Computed values

Crystal; Symmetry; Method; Resistivity × MFP, worst axis [×10⁻¹⁶ Ω m²]
Zr2NbGa; P4/mmm; r2SCAN; 19.3